1. Cr1 V4 W3 [P4/mmm, no. 123]: SevenNet-l3i5 (machine-learned potential) volume of the unit cell 112.5 Å³, number of formula units Z 1
2. C3 N1 Ta4 [Pm-3m, no. 221]: r2SCAN volume of the unit cell (Z = 1) 88.22 Å³, volume per atom 11.03 Å³
3. zinc hexafluorostannate [R-3, no. 148]: PBEsol volume of the unit cell (hexagonal axes, Z = 3) 329.1 Å³
4. Co1 Cr1 Fe6 Ni6 Pt2 [Cm, no. 8]: r2SCAN (remark: doubtful) volume of the unit cell (32 atoms) 387.4 Å³
5. NaScO2 [R3m]: r2SCAN volume of the unit cell (hexagonal axes, 12 atoms) 143.1 Å³, volume per atom 11.92 Å³
6. Li1 Mn3 N4 V1 [P-43m, no. 215]: r2SCAN+rVV10 volume of the unit cell (9 atoms) 95.85 Å³
7. simple cubic silicon: PET-MAD-S 1.6 (machine-learned potential) volume of the unit cell 15.72 Å³, number of atoms in the cell 1
8. Al1 Mg3 N4 Sc1 [P2/m, no. 10]: r2SCAN volume of the unit cell 209.7 Å³, number of atoms in the cell 18
9. Ga1 N2 Sc1 [R-3m, no. 166]: PET-OMAD-S (machine-learned potential) volume of the unit cell (hexagonal axes) 123.3 Å³, number of formula units Z 3, volume per atom 10.28 Å³
10. Ge2 La2 Lu2 O1 [I4/mmm, no. 139]: HSE06 volume of the unit cell 329.5 Å³, number of formula units Z 2, volume per atom 23.53 Å³
11. Hg3Se2Cl2 [I213]: HSE06+D3 volume of the unit cell 732.8 Å³, number of atoms in the cell 28, volume per atom 26.17 Å³
12. monoclinic LaTaO4 [P21/c]: MACE-MPA-0 (machine-learned potential) volume of the unit cell (24 atoms) 334.9 Å³
13. C2 Sr5 Te1 [Cmmm, no. 65]: r2SCAN volume of the unit cell 501.0 Å³, number of atoms in the cell 16, volume per atom 31.31 Å³
14. CdHgSe2 [P-4m2]: CHGNet 0.3.0 (machine-learned potential) volume of the unit cell 121.3 Å³, number of formula units Z 1
15. Mo1 S2 Te2 W1 [P3m1, no. 156]: rev-vdW-DF2 volume of the unit cell (6 atoms) 128.9 Å³
16. Lu2 Mg1 O4 [I4/mmm, no. 139]: SevenNet-l3i5 (machine-learned potential) volume of the unit cell (14 atoms) 164.3 Å³, volume per atom 11.74 Å³
17. S8 Sn3 Ta1 [C2/m, no. 12]: r2SCAN+D3(BJ) volume of the unit cell (Z = 2) 540.7 Å³
18. Al1 Cs2 Te4 V1 [C2, no. 5]: LDA volume of the unit cell 593.7 Å³, number of formula units Z 2, volume per atom 37.11 Å³
19. BaSrFe4O8 [P-31m]: PBEsol (remark: not the ground state) volume of the unit cell 208.0 Å³, number of formula units Z 1
20. Mg2 O8 Sb2 Sr1 [R-3, no. 148]: PBEsol volume of the unit cell (hexagonal axes) 516.0 Å³, number of formula units Z 3
21. BaLaTe2F [P4/nmm]: PBEsol volume of the unit cell 319.6 Å³, number of atoms in the cell 10
22. In5 S9 Sb1 [P31m, no. 157]: rev-vdW-DF2 volume of the unit cell (Z = 1) 348.9 Å³
23. K1 La1 Te2 [R-3m, no. 166]: PET-OMAD-S (machine-learned potential) volume of the unit cell (hexagonal axes) 452.7 Å³, number of formula units Z 3, volume per atom 37.72 Å³
24. Ta4AlC3 MAX phase: PET-OMat-S (machine-learned potential) volume of the unit cell 206.5 Å³, number of formula units Z 2
25. scandium tantalate [Cmc21, no. 36]: PBEsol volume of the unit cell (24 atoms) 302.7 Å³
26. Au2 Mg3 Sn3 [Imm2, no. 44]: r2SCAN volume of the unit cell 376.5 Å³, number of formula units Z 2
27. Ir1 Lu5 O12 Sc1 [P1, no. 1]: PBEsol volume of the unit cell 234.8 Å³, number of atoms in the cell 19, volume per atom 12.36 Å³
28. Ir1 Nb1 Ru1 [P63/mmc, no. 194]: r2SCAN volume of the unit cell (6 atoms) 92.03 Å³
29. Nb1 O9 V1 W1 [P3m1, no. 156]: PBEsol (remark: doubtful) volume of the unit cell (12 atoms) 165.9 Å³, volume per atom 13.83 Å³
30. Al1 Ga5 P6 [Cm, no. 8]: GFN1-xTB (tight binding) volume of the unit cell (Z = 2) 535.6 Å³
31. Cd2 Mg1 O3 [Imm2, no. 44]: PBE volume of the unit cell 183.0 Å³, number of formula units Z 2
32. CdZn2STeSe [Cm]: HSE06 volume of the unit cell (24 atoms) 618.3 Å³